strontium manganese nitride (Sr4MnN4) [Pnma] / r2SCAN meta-GGA / bulk modulus: 56 GPa
magnesium cadmium mercury selenide (Mg3Cd2HgSe6) [P3m1], at 2 GPa / SCAN / electron effective mass m*: 0.13 m₀
MnTe2S6 [C2/m] / r2SCAN+rVV10 / electron effective mass along [010]: 0.98 m₀ / electron mass 12° off the [101] direction: 4.9 m₀ / electron mass 5° off the [10−1] direction: 11 m₀
ThTl2I2Br4 [C2/m] / r2SCAN+rVV10 / Tl 6s PDOS per atom integrated over occupied states: 2.0 / thallium 6s band centre (filled states only, valence band top at zero): -3.57 eV / Tl 6p PDOS per atom integrated over occupied states: 0.8 / Th 6d PDOS per atom integrated over occupied states: 2.2 / Th 5f PDOS per atom integrated over occupied states: 0.6 / thorium 5f band centre (filled states only, valence band top at zero): -0.95 eV
intermetallic Ba3Au4Cu2 [C2/m] / r2SCAN meta-GGA / unit-cell parameter a: 11.87 Å / lattice constant b: 4.643 Å / unit cell dimension c: 9.170 Å / mass density: 9.014 g/cm3 / mean NN distance: 2.853 Å / β (conventional cell): 104.6 deg
intermetallic RuCu5Al [R3m] / HSE06 hybrid DFT / calculated band gap: 0.00 eV
ordered InAsTe0.5S0.5Se2 [P3m1], 1 + 1 superlattice / r2SCAN+rVV10 / directionally averaged hole effective mass (harmonic mean): 0.778 m₀
Zr3TaSn2 [P-3m1] / SG4 / ΔE_f: -0.44 eV atom⁻¹
alpha-SrSiO3, Cl substitutional on O, site 8f at 0.22 0.41 0.38 / r2SCAN with HSE06 band edges / zero-phonon line (ZPL) for hole capture at q = -1: 4.15 eV / relaxation energy E_rel (hole capture, initial charge -1): 1.66 eV / ⟨ħω⟩ (h⁺ capture, initial q = -1): 61 meV / S (Huang–Rhys, lower bound) for h⁺ capture at q = -1: 27.3 / classical barrier for nonradiative hole capture in charge state -1: 0.93 eV / vertical emission energy for radiative hole capture by the -1 state: 2.49 eV
zinc-blende BeSe [F-43m], +3% biaxial strain in the (001) plane, other dimensions held / DFT-LDA / ΔE vs. the undeformed cell: 16.36 meV atom⁻¹ / ⟨σ_∥⟩ (tension positive): 5.177 GPa
AgTaP4O13 [P212121] / r2SCAN + SOC / valence-band spin splitting: 3 meV / conduction-band spin splitting Δ_c: 20 meV / linear spin-splitting coefficient of the conduction band: 0.16 eV Å
intermetallic ZrCu8In3 [P3m1] / r2SCAN meta-GGA / Im ε_inter at ħω = 3 eV: 11 / Im ε_inter at ħω = 5 eV: 7.0
FeZn5 [Cm] / r2SCAN meta-GGA / minimum iron–zinc bond distance d_min: 2.55 Å / closest Zn–Zn contact distance: 2.59 Å
RbPaOSe2 [P21/m] / r2SCAN+rVV10 shifted to the HSE06 gap / index of refraction at 18° to the a-axis for a wavelength of 589 nm: 2.13 / refractive index at 34° from [001] at a wavelength of 589 nm: 2.32 / n_b(589 nm): 2.55
intermetallic CuRh2Al [Fm-3m] / HSE06 hybrid DFT / density of states within about 0.2 eV of the Fermi energy: 0.477 states/eV per atom / average v_F: 7.076 10⁵ m/s
EuN2H6Br2 [C2/m] / r2SCAN + SOC / net spin magnetization: 0.45 T
Al2InAs2Sb [Imm2] / HSE06 hybrid DFT / calculated band gap: 1.17 eV
GaMgON [Pca21], at 600 K / r2SCAN meta-GGA / intragranular κ_lat along the a axis (grain size 100 nm): 13 W/mK / b-axis κ_ph within one 100 nm crystallite: 10 W/mK / κ_L along c in a single 100 nm grain: 18 W/mK
KRbSiS3 [C2/m] / r2SCAN+rVV10 / electron mass 19° off the [101] direction: 0.65 m₀ / electron effective mass along [010]: 0.70 m₀ / electron mass 3° off the [10−1] direction: 3.1 m₀
silver zinc nickel fluoride (Ag2ZnNiF6) [P-1] / HSE06 hybrid DFT / calculated band gap: 3.82 eV
bismuth uranium nitride (BiU3N4) [P4/mmm] / r2SCAN meta-GGA / volume per atom: 17.0 Å³ per atom
francium bismuth fluoride (FrBiF6) [R-3] / r2SCAN meta-GGA / electron effective mass m*: 1.10 m₀
lanthanum scandium antimonide (La3ScSb5) [P63/mcm] / r2SCAN+rVV10 / Im ε_inter at ħω = 0.5 eV: 25 / Im ε_inter at ħω = 0.75 eV: 13 / Im ε_inter at ħω = 1 eV: 7.2 / Im ε_inter at ħω = 1.25 eV: 8.6 / Im ε_inter at ħω = 1.5 eV: 14 / Im ε_inter at ħω = 2 eV: 17
cesium palladium bromide (CsPdBr3) [C2/c] / DFT-LDA / electron effective mass m*: 0.77 m₀
Cd(CH4N2S)2(SCN)2 [P-1] / r2SCAN+rVV10 / formation energy relative to the convex hull: 86 meV atom⁻¹ / cohesion energy: 4.18 eV atom⁻¹ / mass density: 2.19 g/cm3
scheelite HfGeO4 / r2SCAN0 / calculated band gap: 7.58 eV
NiK2Sr2O2S2 [I4/mmm] / HISS / magnetic moment: 0.22 Bohr magnetons per atom
BaMg2AsBi [P3m1] / DFT (PBEsol) / directionally averaged hole effective mass (harmonic mean): 0.172 m₀ / isotropic shear modulus μ (Hill approximation): 27.33 GPa / Young's modulus (Voigt–Reuss–Hill average): 67.17 GPa / stiffness matrix element C11: 75.70 GPa / stiffness matrix element C12: 24.72 GPa
cesium potassium iridium fluoride (Cs2KIrF6) [Fm-3m] / DFT (PBEsol) (remark: without LO-TO splitting) / highest-frequency Γ mode without LO–TO splitting: 548 cm-1
LaYO2(O2) [Cm] / r2SCAN meta-GGA / upper limit of the energy barrier to polarisation reversal: 169 meV atom⁻¹ / polar double-well depth (upper bound): 94.1 meV atom⁻¹ / total-energy difference E(nonpolar reference) − E(polar): 94.1 meV atom⁻¹
C10H6N2O4S2 [P21/c] / r2SCAN+rVV10 / formation energy relative to the convex hull: 260 meV atom⁻¹ / cohesion energy: 5.19 eV atom⁻¹ / mass density: 1.78 g/cm3
intermetallic La4NiCu3 [Pm] / r2SCAN meta-GGA / ΔE_f: -0.19 eV atom⁻¹